Calculated properties

With PBE0, we obtain for tetragonal BeSO4 (I-4) a cell volume (12 atoms) of 144.2 Å³.
With r2SCAN, we obtain for orthorhombic SrPtP2 (Cmcm) a cell volume V of 339.0 Å³, a number of formula units Z of 4 and a volume per atom of 21.19 Å³.
With PBEsol, we obtain for MoVSi (P4/nmm) a unit cell volume (6 atoms) of 81.55 Å³.
With r2SCAN, we obtain for orthorhombic CaRhGe2 (Cmcm) a unit-cell volume (16 atoms) of 301.4 Å³.
Calculations on Mg3Ga2Se6 (C2) with r2SCAN yield a cell volume of 572.0 Å³ and a number of atoms in the cell of 22.
Calculations on rock-salt NaCl with PBE yield a cell volume V (8 atoms) of 183.7 Å³ and a volume per atom of 22.96 Å³.
Calculations on monoclinic Li11BiO8 (C2/m) with r2SCAN yield a volume of the conventional unit cell of 360.0 Å³ and a number of formula units Z of 2.
With r²SCAN+D3(BJ)-ATM, we obtain for tetragonal ordered GaP0.25Sb0.75 (P-4m2) a unit-cell volume (8 atoms) of 209.4 Å³ and a volume per atom of 26.18 Å³.
With SevenNet-0 (machine-learned potential), we obtain for orthorhombic Co3Ni2Cu3Al8 (Pmm2) a unit cell volume (16 atoms) of 198.8 Å³.
Calculations on triclinic C11H8ClN3O (P-1) with r²SCAN+rVV10 yield a unit cell volume (48 atoms) of 484.3 Å³.
With rVV10, we obtain for triclinic HfTiZr2S2Se6 (P1) a unit cell volume (12 atoms) of 292.9 Å³.
With r2SCAN, we obtain for cubic RbSbO3 (Fd-3m) a cell volume of 1202 Å³ and a number of atoms in the cell of 80.